{"compound": "Fe3Rh2Ir3", "space_group": "P4/mmm", "method": "r2SCAN meta-GGA", "E_f [eV/atom]": -0.03}
{"compound": "MgLu2HfO6", "space_group": "R-3", "method": "DFT (PBEsol)", "E_f [eV/atom]": -3.38}
{"compound": "Y15HfO24", "space_group": "C2", "method": "r2SCAN meta-GGA", "E_f [eV/atom]": -3.82}
{"compound": "TaCo5Al4", "space_group": "P4/mmm", "method": "DFT (PBEsol)", "E_f [eV/atom]": -0.55}
{"compound": "PoAt2Br6", "space_group": "C2/c", "method": "r²SCAN+rVV10", "E_f [eV/atom]": -0.30}
{"compound": "C15 LaIr2", "method": "MS2", "E_f [eV/atom]": -0.67}
{"compound": "LaYSb2O8", "space_group": "I-4", "method": "r2SCAN meta-GGA", "E_f [eV/atom]": -2.54}
{"compound": "MoNS", "space_group": "P63/mmc", "method": "r²SCAN+rVV10", "E_f [eV/atom]": -0.65}
{"compound": "Cr2FeGa", "space_group": "F-43m", "method": "BLYP", "remark": "doubtful: it includes the strain energy of another functional's geometry", "E_f [eV/atom]": 0.22}
{"compound": "Cu2ZnFeAl3Te8", "space_group": "Cmm2", "method": "r²SCAN+rVV10", "E_f [eV/atom]": -0.36}
{"compound": "Ca2TiSe4", "space_group": "Cmmm", "method": "AM05", "remark": "doubtful: it includes the strain energy of another functional's geometry", "E_f [eV/atom]": -1.55}
{"compound": "CaHgI2", "space_group": "R-3m", "method": "DFT (PBEsol)", "E_f [eV/atom]": -1.28}